Compound	Symmetry	Case	Method	Remark	Result	experiment
BaSi2O5	C2/c	Cl on O's site, site 8f at 0.23 0.01 0.91, in the growth that favours it most	r2SCAN with HSE06 band edges	-	formation energy at the VBM for charge state +1 -2.21 eV; formation energy at the VBM for charge state 0 2.96 eV; formation energy at the VBM for charge state -1 7.41 eV	-
La2MgAlTe5	Cmc21	-	r2SCAN+rVV10	-	avg. Bader charge (La) 1.65 e; avg. Bader charge (Mg) 1.63 e; avg. Bader charge (Al) 1.91 e; avg. Bader charge (Te) -1.37 e	-
ZrMn2O6	P-31m, No. 162	at 2.5 GPa	r²SCAN	not the ground state	maximum site-projected spin moment 2.600 Bohr magnetons	-
a-Sn0.15Ge0.07As0.24Te0.54	-	-	r2SCAN+rVV10	a learned potential made the glass	mass density (ρ) 5.642 g/cm^3; elastic modulus 24.531 GPa; average coordination number Z 2.743; mean bond distance 2.770 Å; formation energy 0.012 eV atom⁻¹	-
YCrWO6	Pna21, No. 33	-	r2SCAN+U	-	dω/dP of the highest-frequency phonon 3.5 cm-1/GPa; Grüneisen parameter γ_i of the highest-wavenumber mode 0.72; lowest mode Grüneisen parameter γ_i, excluding modes below 50 cm-1 0.01; elastic bulk modulus 181 GPa	-
SrCa2Ga4	Immm, No. 71	+3.6% biaxial strain in the (001) plane	r²SCAN	-	unit-cell parameter a 4.401 Å; b 4.791 Å; lattice parameter c 18.18 Å; calculated density 3.869 g/cm^3; average nearest-neighbor distance 2.856 Å; strain component in the direction normal to (001) -2.308 %	-
ordered Mg0.5Zn1.5Ir	Cmmm, No. 65	-	r²SCAN	-	shortest Ir–Zn bond length 2.52 Å; shortest Mg–Zn bond length 2.62 Å	-
ordered Hg0.5Zn0.5Te	P-4m2, No. 115	-	HSE06 + SOC	-	thermopower S (undoped, a direction, 600 K) -426 μV K⁻¹; thermopower S (undoped, a direction, 900 K) -288 μV K⁻¹; Seebeck tensor component S_cc at 600 K without doping -426 μV K⁻¹; Seebeck tensor component S_cc at 900 K without doping -276 μV K⁻¹	-
V5Al2H2	C2/m, No. 12	-	r²SCAN	-	theoretical E_gap 0.00 eV	-
Cs4CdF6	R-3c	-	r²SCAN	-	effective mass of electrons 0.48 m_e	-
Gd2O3	R-3c, No. 167	-	HSE	-	high-frequency dielectric constant 3.88; refractive index 1.97; Δn 0.053; reflectance in the transparent region below the gap 0.107; electronic polarizability α_e 8.94 Å³ per formula unit	Gd2O3 (C, Ia-3): refractive index 1.977 (at 589 nm); Gd2O3 (Ia-3): electronic permittivity 4.4 (square of refractive index)
Ba2Au2Zn15	R-3m	-	r²SCAN	-	unscreened Drude plasma energy 4.19 eV; unscreened plasma energy (minimum over polarisation directions) 3.82 eV; energy of the lowest-lying plasmon 11.18 eV; plasmonic FOM (−Re ε/Im ε) at 633 nm 0.51; solar absorptivity of the opaque material 27 %; VLT (10 nm film) 17 %	-